At the r2SCAN level, La2Pd3AuP4 in P-4m2, No. 115 shows a density of states at the Fermi level with spin-orbit coupling of 0.28 per eV per atom.

At the r2SCAN level, Sr3In2N4 in C2/c, No. 15 shows a main component Vzz of the EFG tensor at In of 6.36 ×10²¹ V/m², an EFG asymmetry (In) of 0.47, an In quadrupolar coupling constant CQ (absolute value) of 119 MHz and a highest-frequency In NQR line of 19.4 MHz.

According to revM06, RbScS2 in P63/mmc, No. 194 (on the lattice of CsScS2) has a calculated energy gap of 4.35 eV.

According to r2SCAN+rVV10, K2Ba2Te3 in P213 has a total magnetic moment per atom of 0.00 μB per atom.

At the r2SCAN level, WCo3 in I4/mmm shows an orbital-resolved DOS at EF for W 5d (eV⁻¹ per W atom) of 0.33 and an orbital-resolved DOS at EF for Co 3d (eV⁻¹ per Co atom) of 0.57.

According to LAK, HfMn2Cu2Zn in Imm2, No. 44 has a density of states N(E) averaged over approximately EF ± 0.4 eV of 0.719 states/eV per atom.

According to HSE06, K2BaO2 in P-3m1, No. 164 has a calculated energy gap of 3.76 eV.

According to r2SCAN, CoTeSe in P213 has a logarithmic derivative of the magnetic moment with respect to volume of 1.32 and a modulus of hydrostatic compression of 74.5 GPa.

At the r2SCAN level, Ti7B12 in Immm, No. 71 shows an atomic volume of 8.9 Å3/atom.

According to r2SCAN+rVV10, BaSnSe2F in P4/nmm, No. 129 has an orbital-resolved DOS at EF for Ba 5d (eV⁻¹ per Ba atom) of 0.045, an orbital-resolved DOS at EF for Sn 5s (eV⁻¹ per Sn atom) of 0.34, an orbital-resolved DOS at EF for Sn 5p (eV⁻¹ per Sn atom) of 0.15, an orbital-resolved DOS at EF for Se 4p (eV⁻¹ per Se atom) of 0.47 and an orbital-resolved DOS at EF for F 2p (eV⁻¹ per F atom) of 0.007.

At the PBEsol level, a neutral Pt-on-Ta antisite in TaPt in P4/nmm (32-atom cell, Pt-rich) shows a defect formation energy of 0.14 eV.

At the GAM level, Sr5Ta3SbO15 in P3m1, No. 156 shows a directional harmonic mean hole mass ⟨1/mh*⟩⁻¹ of 1.712 mₑ.